Simulation summary

RaHBr in P4/nmm / r²SCAN + spin-orbit coupling / valence spin splitting: 0.00 meV / valence spin splitting coefficient α: 0.00 eV Å / conduction spin splitting: 0.00 meV / conduction spin splitting coefficient α: 0.00 eV Å
Ga2(HPO3)3 in P63/m / r²SCAN + spin-orbit coupling / valence spin splitting: 0.00 meV / valence spin splitting coefficient α: 0.00 eV Å / conduction spin splitting: 0.00 meV / conduction spin splitting coefficient α: 0.00 eV Å
C13H19N3O5 in P2_1, No. 4 / r²SCAN + spin-orbit coupling / valence spin splitting: 0.00 meV / conduction spin splitting: 0.00 meV
IrAgCs2Cl6 in Fm-3m, No. 225 / r²SCAN + spin-orbit coupling / valence spin splitting: 0.00 meV / valence spin splitting coefficient α: 0.00 eV Å / conduction spin splitting: 0.00 meV / conduction spin splitting coefficient α: 0.00 eV Å
Tl2BaThS4 in P2/m / r²SCAN + spin-orbit coupling / valence spin splitting: 0.00 meV / valence spin splitting coefficient α: 0.00 eV Å / conduction spin splitting: 0.00 meV / conduction spin splitting coefficient α: 0.00 eV Å
TiK2Br4Cl2 in C2/m, No. 12 / r²SCAN + spin-orbit coupling / valence spin splitting: 0.00 meV / valence spin splitting coefficient α: 0.00 eV Å / conduction spin splitting: 0.00 meV / conduction spin splitting coefficient α: 0.00 eV Å
AcLaK2O4 in P2/m, No. 10 / r²SCAN + spin-orbit coupling / valence spin splitting: 0.00 meV / valence spin splitting coefficient α: 0.00 eV Å / conduction spin splitting: 0.00 meV / conduction spin splitting coefficient α: 0.00 eV Å
Zn3K2O4 in C2/c, No. 15 / r²SCAN + spin-orbit coupling / valence spin splitting: 0.00 meV / valence spin splitting coefficient α: 0.00 eV Å / conduction spin splitting: 0.00 meV / conduction spin splitting coefficient α: 0.00 eV Å
hafnium dioxide in Pca2_1, No. 29 / r²SCAN + spin-orbit coupling / valence spin splitting: 1 meV / valence spin splitting coefficient α: 0.07 eV Å / conduction spin splitting: 88 meV
KLaO2 in R-3m / r²SCAN + spin-orbit coupling / valence spin splitting: 0.00 meV / valence spin splitting coefficient α: 0.00 eV Å / conduction spin splitting: 0.00 meV / conduction spin splitting coefficient α: 0.00 eV Å
Bi3InBa3 in P6_3/m, No. 176 / r²SCAN + spin-orbit coupling / valence spin splitting: 0.00 meV / valence spin splitting coefficient α: 0.00 eV Å / conduction spin splitting: 0.00 meV / conduction spin splitting coefficient α: 0.00 eV Å
Cs2N3I in P4/mbm, No. 127 / r²SCAN + spin-orbit coupling / valence spin splitting: 0.00 meV / valence spin splitting coefficient α: 0.00 eV Å / conduction spin splitting: 0.00 meV / conduction spin splitting coefficient α: 0.00 eV Å
Ca2Na3SbS6 in C2/m, No. 12 / r²SCAN + spin-orbit coupling / valence spin splitting: 0.00 meV / valence spin splitting coefficient α: 0.00 eV Å / conduction spin splitting: 0.00 meV / conduction spin splitting coefficient α: 0.00 eV Å
ordered K1.5Na0.5S in Ibam, No. 72 / r²SCAN + spin-orbit coupling / valence spin splitting: 0.00 meV / valence spin splitting coefficient α: 0.00 eV Å / conduction spin splitting: 0.00 meV / conduction spin splitting coefficient α: 0.00 eV Å
In2BiLiO6 in R3, No. 146 / r²SCAN + spin-orbit coupling / valence spin splitting: 2 meV / conduction spin splitting: 0.00 meV / conduction spin splitting coefficient α: 0.08 eV Å
Li2US4 in Imma / r²SCAN + spin-orbit coupling / valence spin splitting: 0.00 meV / valence spin splitting coefficient α: 0.00 eV Å / conduction spin splitting: 0.00 meV / conduction spin splitting coefficient α: 0.00 eV Å
RbKSnSe3 in P-1 / r²SCAN + spin-orbit coupling / valence spin splitting: 0.00 meV / valence spin splitting coefficient α: 0.00 eV Å / conduction spin splitting: 0.00 meV / conduction spin splitting coefficient α: 0.00 eV Å
AlAuYLi in F-43m, No. 216 / r²SCAN + spin-orbit coupling / valence spin splitting: 35 meV / conduction spin splitting: 0.00 meV / conduction spin splitting coefficient α: 0.06 eV Å
C4H5AgN4O3 in P2_1, No. 4 / r²SCAN + spin-orbit coupling / valence spin splitting: 0.00 meV / conduction spin splitting: 0.00 meV
V2LuK3O8 in P-3m1, No. 164 / r²SCAN + spin-orbit coupling / valence spin splitting: 0.00 meV / valence spin splitting coefficient α: 0.00 eV Å / conduction spin splitting: 0.00 meV / conduction spin splitting coefficient α: 0.00 eV Å
RbV2O4(IO3)3 in Ima2 / r²SCAN + spin-orbit coupling / valence spin splitting: 4 meV / conduction spin splitting: 0.00 meV
CH4N8O4 in Pc / r²SCAN + spin-orbit coupling / valence spin splitting: 0.00 meV / conduction spin splitting: 0.00 meV
Sn2PtFeNb2 in I-42d, No. 122 / r²SCAN + spin-orbit coupling / valence spin splitting: 13 meV / valence spin splitting coefficient α: 0.12 eV Å / conduction spin splitting: 0.00 meV
PaIBr6 in C2/m, No. 12 / r²SCAN + spin-orbit coupling / valence spin splitting: 0.00 meV / valence spin splitting coefficient α: 0.00 eV Å / conduction spin splitting: 0.00 meV / conduction spin splitting coefficient α: 0.00 eV Å
Au2SrBr8 in I422, No. 97 / r²SCAN + spin-orbit coupling / valence spin splitting: 0.00 meV / conduction spin splitting: 0.00 meV
carborundum in P3m1, No. 156 / r²SCAN + spin-orbit coupling / valence spin splitting: 0.00 meV / conduction spin splitting: 0.00 meV
Sr6BiSb2As in P21/c / r²SCAN + spin-orbit coupling / valence spin splitting: 0.00 meV / valence spin splitting coefficient α: 0.00 eV Å / conduction spin splitting: 0.00 meV / conduction spin splitting coefficient α: 0.00 eV Å
C6H24F2N12O10P2 in P1, No. 1 / r²SCAN + spin-orbit coupling / valence spin splitting: 0.00 meV / conduction spin splitting: 0.00 meV
Ba2CdSe3 in Pnma / r²SCAN + spin-orbit coupling / valence spin splitting: 0.00 meV / valence spin splitting coefficient α: 0.00 eV Å / conduction spin splitting: 0.00 meV / conduction spin splitting coefficient α: 0.00 eV Å
CdS in R3m / r²SCAN + spin-orbit coupling / valence spin splitting: 0.00 meV / conduction spin splitting: 0.00 meV
In2LiNaCl4 in P1, No. 1 / r²SCAN + spin-orbit coupling / valence spin splitting: 0.00 meV / conduction spin splitting: 2 meV / conduction spin splitting coefficient α: 0.08 eV Å
K2BeSe2 in Ibam / r²SCAN + spin-orbit coupling / valence spin splitting: 0.00 meV / valence spin splitting coefficient α: 0.00 eV Å / conduction spin splitting: 0.00 meV / conduction spin splitting coefficient α: 0.00 eV Å